First-principles data

PET-MAD-S 1.6 (machine-learned potential) predicts that Br6CdCsSc (P312) has a conventional cell volume of 348.8 Å³ and a number of atoms in the cell of 9.
DFT (r2SCAN) predicts that NiIr4Ga3 (I4/mmm) has a conventional cell volume (16 atoms) of 216.2 Å³ and a volume per atom of 13.51 Å³.
optB86b-vdW predicts that CuZnSe2 (R3m) has a conventional cell volume (hexagonal axes) of 259.7 Å³, a number of atoms in the cell of 12 and a volume per atom of 21.64 Å³.
DFT (PBEsol) gives Ir4Li3NaSn4Ti4 (P-43m) a conventional cell volume of 248.3 Å³ and a number of formula units Z of 1.
DFT (r2SCAN) predicts that Al2GaLa (Cmcm) has a conventional cell volume (16 atoms) of 353.8 Å³.
DFT (PBE) predicts that CoNiSi (F-43m) has a conventional cell volume (Z = 4) of 155.4 Å³ and a volume per atom of 12.95 Å³.
DFT (PBEsol) predicts that AlAu2Y (Fm-3m) has a conventional cell volume (Z = 4) of 305.3 Å³.
DFT (PBEsol) predicts that KO6Pb2Ru (P21/c) has a conventional cell volume (20 atoms) of 294.7 Å³ and a volume per atom of 14.73 Å³.
SevenNet-l3i5 (machine-learned potential) predicts that HfN3VZr (P3m1) has a conventional cell volume of 65.41 Å³ and a number of formula units Z of 1.
DFT (r2SCAN) predicts that GaInN2 (Pna21) has a conventional cell volume of 213.9 Å³ and a number of atoms in the cell of 16.
DFT (PBEsol) gives β-manganese dioxide (P42/mnm) a conventional cell volume (6 atoms) of 54.22 Å³.
B3LYP gives Ba3Bi2O9Te (P-3c1) a conventional cell volume (30 atoms) of 511.5 Å³.